cubic Ca6Mg2O [Fm-3m, No. 225]; r2SCAN meta-GGA; Vzz at the Ca nucleus -1.52 ×10²¹ V/m²; η of the EFG at Ca 0.00; modulus of the calcium nuclear quadrupole coupling e²Qq/h 1.50 MHz; maximum calcium nuclear quadrupole resonance (NQR) frequency 0.321 MHz; Vzz at the Mg nucleus 0.00 ×10²¹ V/m²; Vzz at the O nucleus 0.00 ×10²¹ V/m²
hexagonal Sc5MgAl3 [P63/mcm, No. 193]; r2SCAN meta-GGA; Vzz at the Mg nucleus -0.56 ×10²¹ V/m²; η of the EFG at Mg 0.00; modulus of the magnesium nuclear quadrupole coupling e²Qq/h 2.69 MHz; maximum magnesium nuclear quadrupole resonance (NQR) frequency 0.806 MHz; Vzz at the Al nucleus -1.19 ×10²¹ V/m²; η of the EFG at Al 0.23